Simulation summary

## Hg2CdTe3 (space group Imm2, orthorhombic)
Stillinger-Weber (force field) results
cell volume: 405.5 Å³
number of atoms in the cell: 12

## NiBiSe (space group Pmn21)
SevenNet-0 (machine-learned potential) results
volume of the unit cell: 125.2 Å³
number of formula units Z: 2

## Ti2Rh2ZnCu (space group C2/m, monoclinic)
r2SCAN results
unit-cell volume (Z = 2): 175.0 Å³

## GaHfF7 (space group Pmna, orthorhombic)
r2SCAN+rVV10 results
unit cell volume (Z = 4): 416.5 Å³
volume per atom: 11.57 Å³

## Tl2Zr3Te6 (space group C2/m, monoclinic)
r2SCAN results
cell volume V: 726.2 Å³
number of formula units Z: 2

## BaSnHf2O6 (space group P4/mmm)
r2SCAN results
unit cell volume: 141.4 Å³
number of atoms in the cell: 10
volume per atom: 14.14 Å³

## Cs2ThCl6 (space group Fm-3m, cubic)
MACE-MPA-0 (machine-learned potential) results
unit cell volume (36 atoms): 1396 Å³

## InSb2O4Br (space group P4/mmm, tetragonal)
r2SCAN results
volume of the unit cell (Z = 1): 126.7 Å³

## IrCo3 (space group P-6m2, hexagonal)
PBEsol results
cell volume (4 atoms): 46.39 Å³

## Lu3O4F (space group R-3m, rhombohedral)
PBE results
cell volume (hexagonal axes): 327.1 Å³
number of formula units Z: 3

## orthorhombic TmAlO3
r2SCAN results
volume of the conventional unit cell: 198.0 Å³
number of atoms in the cell: 20
volume per atom: 9.900 Å³

## Sc4AgNi2Li (space group R-3m, rhombohedral)
PET-OMat-S (machine-learned potential) results
unit-cell volume (hexagonal axes, Z = 3): 424.3 Å³
volume per atom: 17.68 Å³

## Zr3NbTi4Si8 (space group Pmm2, orthorhombic)
PBE results
conventional cell volume: 257.5 Å³
number of formula units Z: 1

## CuHg3O4 (space group P21/c)
r2SCAN+U results
cell volume: 233.3 Å³
number of formula units Z: 2

## InB3Al2N6 (space group P3m1)
PBE results
unit-cell volume (12 atoms): 108.9 Å³

## half-Heusler lithium zinc arsenide (space group F-43m, cubic)
r2SCAN results
unit cell volume (12 atoms): 205.9 Å³

## MgNi4O8 (space group R-3m, rhombohedral)
r2SCAN+U results
volume of the conventional unit cell (hexagonal axes, 39 atoms): 400.9 Å³

## elpasolite Cs2NaScBr6
r2SCAN results
cell volume V (Z = 4): 1369 Å³

## PbNi(SeO3)2 (space group Cmc21)
PBE results
unit cell volume: 603.2 Å³
number of atoms in the cell: 40

## TaCdAg (space group P4/nmm)
LDA results
cell volume V: 104.1 Å³
number of formula units Z: 2

## TaWGe2Si2 (space group C2)
PET-OMat-S (machine-learned potential) results
unit cell volume: 181.3 Å³
number of formula units Z: 2

## Fe2BP3O12 (space group P63/m, hexagonal)
r2SCAN0 results
volume of the conventional unit cell: 410.8 Å³
number of atoms in the cell: 36

## HfZrIr4Ga2 (space group Cmmm, orthorhombic)
OFR2 results
cell volume: 247.8 Å³
number of atoms in the cell: 16

## SrWO4 (space group P2/c)
AM05 results
volume of the unit cell (Z = 2): 168.2 Å³
volume per atom: 14.02 Å³

## In4Al3As4P3 (space group R3m, rhombohedral)
r2SCAN results
volume of the conventional unit cell (hexagonal axes, 42 atoms): 1044 Å³
volume per atom: 24.86 Å³

## Ba4FeCuO6 (space group C2/m)
r2SCAN+rVV10 results
volume of the unit cell: 414.1 Å³
number of atoms in the cell: 24
volume per atom: 17.25 Å³

## Mn2As (space group P4/nmm)
PET-OMat-S (machine-learned potential) results
cell volume V (Z = 2): 83.19 Å³

## Zn2Sn3O8 (space group C2/m, monoclinic)
PBEsol results
unit cell volume: 321.9 Å³
number of formula units Z: 2
volume per atom: 12.38 Å³

## Mg4NiO5 (space group C2/m, monoclinic)
r2SCAN+U results
unit cell volume: 185.0 Å³
number of formula units Z: 2
volume per atom: 9.250 Å³

## antifluorite copper(I) selenide
AM05 results
unit cell volume: 192.9 Å³
number of atoms in the cell: 12
volume per atom: 16.08 Å³

## Ca2ZrO4 (space group Pbam, orthorhombic)
r2SCAN results
volume of the conventional unit cell (14 atoms): 185.2 Å³

## D019 Ti3Sn (space group P63/mmc)
r2SCAN results
conventional cell volume: 142.8 Å³
number of formula units Z: 2